Computed values

With r²SCAN, we obtain for ScRh₂Si₂ (I4/mmm) an electrons per atom (filled shells, Sc 3d) of 1.8, a band centre from the Fermi level (filled shells, Sc 3d) of -2.22 eV, an electrons per atom (filled shells, Rh 4d) of 8.4, a band centre from the Fermi level (filled shells, Rh 4d) of -3.52 eV, an electrons per atom (filled shells, Si 3p) of 2.9 and a band centre from the Fermi level (filled shells, Si 3p) of -4.19 eV.

Calculations on the (0001) surface of Ta₄Bi₂P₃ (P6₃/mmc) with r2SCAN+D4 yield a surface energy of 0.2 J/m2.

With SevenNet-l3i5 (machine-learned potential), we obtain for CoGaAl (P4₂/mmc) an energy of formation of -0.5 eV/atom.

Calculations on CdOsBr₆ (C2/m) with HSE yield a computed band gap of 1.7 eV.

With r²SCAN, we obtain for ordered AgIn₀.₅Ga₀.₅S₂ (I4̄) (remark: without LO-TO splitting) a top optical phonon of 343 cm-1.

With rMS-RPBEl, we obtain for Pt₅ZnAl₂ (Cmmm) a computed band gap of 0.0 eV.

With r2SCAN with the coupling to phonons, we obtain for ZrAs (Fm-3m) a Sommerfeld coefficient γ in r2SCAN of 4.57 mJ/(mol K²).

With r²SCAN, we obtain for CoPd₆Cu (Fm3̄m) a mean Bader charge (Co) of 0.57 e, a mean Bader charge (Pd) of -0.15 e and a mean Bader charge (Cu) of 0.31 e.